Calculated properties

- Y2CoSi2 (C2/m): DFT-r2SCAN C11 165 GPa, C12 70.2 GPa, C13 46.7 GPa, C22 198 GPa, C23 49.3 GPa, C33 199 GPa
- Sc2GaGe (P21/m): DFT-r2SCAN C11 193 GPa, C12 38.0 GPa, C13 50.0 GPa, C22 182 GPa, C23 58.3 GPa, C33 156 GPa
- Rb2AgVSe4 (Fddd): r2SCAN+rVV10 C44 3.9 GPa, C55 5.4 GPa, C66 13.1 GPa
- LaPtZn2 (Cmcm): DFT-r2SCAN C44 28.3 GPa, C55 56.5 GPa, C66 16.6 GPa
- Li2IrIn (F-43m): DFT-r2SCAN C11 107 GPa, C12 82.9 GPa, C44 53.9 GPa
- Hf(P2S6)2 (I41/a): DFT-r2SCAN C16 -0.7 GPa
- L21 Rh2FeSn: DFT-r2SCAN (remark: elastically unstable) C11 184 GPa, C12 200 GPa, C44 92.5 GPa
- indium monoselenide (Pnnm): r2SCAN+rVV10 C11 24.6 GPa, C12 30.5 GPa, C13 20.3 GPa, C22 125 GPa, C23 18.9 GPa, C33 72.3 GPa
- Sr2Pd3In6 (P-62m): DFT-r2SCAN C11 94.9 GPa, C12 52.7 GPa, C13 42.8 GPa, C33 90.3 GPa, C44 20.9 GPa
- C12H14CuN4O4 (Fdd2): r2SCAN+rVV10 C44 0.6 GPa, C55 6.5 GPa, C66 14.7 GPa
- TaSbS4 (P2/m): r2SCAN+rVV10 C46 -1.7 GPa
- SrNiRhAl5 (Imm2): DFT-r2SCAN C44 36.4 GPa, C55 51.8 GPa, C66 70.8 GPa